DFT results

Q: What does DFT-PBEsol give for Ga$_{3}$BAs$_{4}$ (space group No. 156)?
A: The volume of the unit cell (Z = 1) is 162.9 Å³.

Q: What does r2SCAN+D3(BJ) give for Sr$_{6}$GeN$_{2}$ (space group No. 12)?
A: The volume of the unit cell is 559.8 Å³ and the number of atoms in the cell is 18.

Task: estimate the DFT-r2SCAN result for Ti3Tl2B4 (space group R-3m).
Answer: volume of the unit cell (hexagonal axes) 349.1 Å³, number of formula units Z 3 and volume per atom 12.93 Å³

Task: estimate the DFT-r2SCAN result for CuNi$_{15}$Fe$_{4}$ (space group No. 123).
Answer: volume of the unit cell (Z = 1) 216.2 Å³ and volume per atom 10.81 Å³

Task: estimate the EAM (force field) result for Ni$_{6}$CoW (space group No. 69).
Answer: volume of the unit cell (Z = 4) 365.7 Å³

Task: estimate the TM result for Ga$_{2}$ZnPt$_{2}$ (space group No. 164).
Answer: volume of the unit cell (Z = 1) 79.81 Å³

Q: What does DFT-HSE06 give for NaAgO$_{2}$H$_{2}$ (space group No. 12)?
A: The volume of the unit cell (12 atoms) is 136.9 Å³.

Q: What does DFT-r2SCAN give for Ru$_{3}$La$_{2}$Si (space group No. 166)?
A: The volume of the unit cell (hexagonal axes, Z = 3) is 331.9 Å³.

Q: What does DFT-r2SCAN give for InZnAgTi (space group No. 99)?
A: The volume of the unit cell is 69.30 Å³ and the number of formula units Z is 1.

Task: estimate the DFT-r2SCAN result for Y3AuZn2AlGa2 (space group Amm2).
Answer: volume of the unit cell 361.3 Å³ and number of formula units Z 2

Task: estimate the DFT-HSE06 result for RhLiNa$_{2}$Cl$_{6}$ (space group No. 146).
Answer: volume of the unit cell (hexagonal axes, 30 atoms) 727.8 Å³ and volume per atom 24.26 Å³

Q: What does PBEsol+U give for cubic Cu$_{3}$N?
A: The volume of the unit cell is 55.27 Å³ and the number of formula units Z is 1.

Task: estimate the DFT-PBEsol result for ZrMoSi (space group P-62m).
Answer: volume of the unit cell 148.0 Å³ and number of atoms in the cell 9

Task: estimate the DFT (LDA) result for Ga$_{2}$Co$_{2}$Yb (space group No. 139).
Answer: volume of the unit cell (10 atoms) 149.8 Å³ and volume per atom 14.98 Å³

Task: estimate the GFN1-xTB (tight binding) result for Mo$_{3}$WSSe$_{7}$ (space group No. 156) (remark: doubtful: it relaxed to a cell whose proportions differ from the given one's by over 8%).
Answer: volume of the unit cell (12 atoms) 233.3 Å³ and volume per atom 19.44 Å³

Q: What does r2SCAN+rVV10 give for HfLuK$_{2}$O$_{3}$N (space group No. 62)?
A: The volume of the unit cell (32 atoms) is 469.4 Å³.

Task: estimate the r2SCAN0 result for CaInScSe$_{3}$ (space group No. 63).
Answer: volume of the unit cell 649.0 Å³ and number of formula units Z 4

Q: What does DFT-HSE06 give for RuNb$_{2}$N (space group No. 187)?
A: The volume of the unit cell (Z = 1) is 53.18 Å³.

Q: What does DFT-r2SCAN give for GaInAg$_{2}$Te$_{4}$ (space group No. 82)?
A: The volume of the unit cell is 518.1 Å³, the number of formula units Z is 2 and the volume per atom is 32.38 Å³.

Task: estimate the PET-OMat-S (machine-learned potential) result for double perovskite YNaCs$_{2}$Cl$_{6}$.
Answer: volume of the unit cell 1296 Å³ and number of formula units Z 4

Q: What does DFT-r2SCAN give for GaAg$_{3}$SrSe$_{4}$ (space group No. 131)?
A: The volume of the unit cell is 433.1 Å³ and the number of formula units Z is 2.

Task: estimate the DFT (LDA) result for V4Pt (space group R-3m).
Answer: volume of the unit cell (hexagonal axes) 193.6 Å³ and number of atoms in the cell 15

Q: What does DFT-r2SCAN give for Fe$_{3}$Mn (space group No. 123)?
A: The volume of the unit cell (4 atoms) is 46.16 Å³ and the volume per atom is 11.54 Å³.

Task: estimate the DFT (LDA) result for Cd$_{2}$Pb$_{4}$S$_{3}$Se$_{3}$ (space group No. 12).
Answer: volume of the unit cell 579.1 Å³ and number of formula units Z 2